DFT results

With r²SCAN, we obtain for AgBiIn4S8 (R3m, No. 160) a m_n* parallel to the (001) plane of 0.25 m0 and an electron effective mass along c of 0.21 m0.

Calculations on RbGdP2S6 (P-1, No. 2) with r2SCAN+rVV10 shifted to the HSE06 gap yield a long-wavelength refractive index of 2.24, an optical permittivity ε_opt of 5.01, a n(589 nm) of 2.33, a long-wavelength refractive-index anisotropy of 0.191, a birefringence (λ = 589 nm) of 0.211 and a V_d of 19.

With r2SCAN+rVV10, we obtain for R-3c AlF3(0001) on R-3 CaSnO3(0001) an ideal work of separation of 0.308 J m-2, a shortest nearest-neighbour distance across the interface of 2.39 Å and an interface dipole of 0.609 eV.

Calculations on Pm3DyO6 (R-3, No. 148) with r²SCAN yield a conduction-band effective mass of 0.48 m0.

Calculations on Ba2SnZr3O9 (P4/mmm, No. 123) with r²SCAN yield a calculated direct band gap of 3.556 eV.

Calculations on Sc2SeTe2 (R-3m, No. 166) (biaxially strained by +1.6% in the (0001) plane) with r2SCAN+rVV10 yield an E_strain of 4.350 meV per atom and a direction-averaged in-plane stress σ_ip (positive for tension) of 1.548 GPa.

Calculations on Gd3Fe4AmO12 (Pm, No. 6) with r2SCAN+U yield a cell volume per atom of 11.6 A^3/atom.

With r²SCAN, we obtain for Pd8As (Cmmm, No. 65) a formation energy per atom of -0.17 eV per atom.